cadmium zinc telluride Cd<sub>2</sub>ZnTe<sub>3</sub> (Cc)
functional: r2SCAN+rVV10
distance to the next valence band: 0.00 eV

actinium cobalt hydride AcCoH<sub>6</sub> (R-3m)
functional: r²SCAN
distance to the next valence band: 0.06 eV

cesium rubidium uranium oxide CsRbUO<sub>4</sub> (I4mm)
functional: r²SCAN
distance to the next valence band: 0.26 eV

I6Rb2Ti (Fm-3m)
functional: r2SCAN+rVV10
distance to the next valence band: 0.00 eV

Sr2GeSe4 (P21)
functional: r2SCAN+rVV10
distance to the next valence band: 0.11 eV

KTl(SH)<sub>2</sub> (I4/m)
functional: r²SCAN
distance to the next valence band: 0.06 eV

potassium silver antimonide K<sub>5</sub>AgSb<sub>2</sub> (R-3m)
functional: r2SCAN+rVV10
distance to the next valence band: 0.00 eV

YTaO<sub>2</sub>(TeO<sub>3</sub>)<sub>2</sub> (Cmce)
functional: r²SCAN
distance to the next valence band: 0.00 eV

sodium lithium thallium chloride Na<sub>2</sub>LiTlCl<sub>6</sub> (R3)
functional: r2SCAN+rVV10
distance to the next valence band: 0.00 eV

Ba2Ag2SbP (P-6m2)
functional: r2SCAN+rVV10
distance to the next valence band: 0.00 eV

ordered RaTe<sub>0.5</sub>S<sub>0.5</sub> (R-3m)
functional: r2SCAN+rVV10
distance to the next valence band: 0.00 eV

KTlZnCl4 (P21/m)
functional: r2SCAN+rVV10
distance to the next valence band: 0.00 eV

HgGaAlSe<sub>2</sub>S<sub>2</sub> (C2)
functional: r2SCAN+rVV10
distance to the next valence band: 0.05 eV

Lu2MoO6 (I41/acd)
functional: r²SCAN
distance to the next valence band: 0.00 eV

SrSn4(PO4)6 (R-3)
functional: r²SCAN
distance to the next valence band: 0.00 eV

C15H10N2OS (P-1)
functional: r2SCAN+rVV10
distance to the next valence band: 0.09 eV